Calculated properties

formula; symmetry; case; theory; remark; result; experiment
C10H8F2O2; P-1; -; r2SCAN+SOC; -; "valence spin splitting 0.00 meV; valence spin splitting coefficient α 0.00 eV Å; conduction spin splitting 0.00 meV; conduction spin splitting coefficient α 0.00 eV Å"; -
Bi2Te; P-3m1; -; r2SCAN+rVV10; -; "density 8.63 g/cm³; energy above competing phases 5 meV/atom; cohesive energy 2.68 eV/atom; states at Fermi level 0.04 per eV per atom"; -
TlLuSe2; R-3m; at 300 K; r2SCAN+rVV10; -; "lattice thermal conductivity within one 100 nm grain (a) 1.4 W/(m K); lattice thermal conductivity within one 100 nm grain (b) 1.4 W/(m K); lattice thermal conductivity within one 100 nm grain (c) 0.86 W/(m K)"; -
CmFeC2; Amm2; -; DFT-r2SCAN; -; "field gradient Vzz (Fe) -4.32 ×10²¹ V/m²; field gradient's asymmetry (Fe) 0.20; field gradient Vzz (C) 2.08 ×10²¹ V/m²; field gradient's asymmetry (C) 0.68"; -
HoIrSi; Pnma; -; DFT-r2SCAN; -; "plasma frequency 2.76 eV; rms Fermi velocity 4.01 ×10⁵ m/s; resistivity times mean free path 27.3 ×10⁻¹⁶ Ω m²; lowest plasma frequency 2.26 eV; highest plasma frequency 3.17 eV; resistivity times mean free path along best axis 20.4 ×10⁻¹⁶ Ω m²"; -
C4H6Cl2CuN2O2; Pc; -; r2SCAN+rVV10; -; bulk modulus 20 GPa; -
YCu4Au; F-43m; (110) face, terminated by a half layer of Cu, with YCu2Au beneath; DFT-r2SCAN; -; surface energy 1.64 J/m²; -
AgCdO2; C2/m; -; r2SCAN shifted to the HSE06 gap; -; "refractive index at 589 nm (along b) 1.01; refractive index at 589 nm (at 34° from c) 2.54; refractive index at 589 nm (at 31° from a) 2.87"; -
rhombohedral LaFeO3; -; uniaxially strained by +1% along [11-20]; DFT-HSE06; doubtful: the cells may differ in a second way, such as a distortion that only some of them made, so their differences needn't come from the stated change; magnetic moment 1.00 μB per atom; unstrained LaFeO3 (orthorhombic perovskite, Pnma): saturation moment per atom 0.0088 μB (single crystal, in a saturating field, weak ferromagnetic moment of canted antiferromagnet, bulk)
BaAs2; Pc; self-trapped hole; r2SCAN+rVV10; no self-trapped carrier was found; trapping energy 0.00 eV; -
AlPSe2S2; P222; -; r2SCAN and r2SCAN+rVV10; signs depend on the cell's orientation; "Pockels coefficient (r52) 0.64 pm/V; Pockels coefficient (r41) 0.45 pm/V; Pockels coefficient (r63) 0.30 pm/V"; -
Ba2YCu2F11; P3_2; -; r2SCAN+U; -; volume 14.2 Å³ per atom; -
RbCm(SO4)2; P2/c; -; DFT-r2SCAN; -; calculated band gap 4.59 eV; -
Mg7Sn5; C2/m; -; DFT-r2SCAN; -; volume 25.9 Å³ per atom; -
YAuO; P4/nmm; -; DFT-r2SCAN; -; "field gradient Vzz (Y) 3.50 ×10²¹ V/m²; field gradient's asymmetry (Y) 0.00; field gradient Vzz (O) 1.11 ×10²¹ V/m²; field gradient's asymmetry (O) 0.00; quadrupole coupling size (O) 0.687 MHz; highest NQR line (O) 0.206 MHz"; -
NpTi2O6; C2/m; -; r2SCAN+U; -; largest atomic moment 2.60 μB; -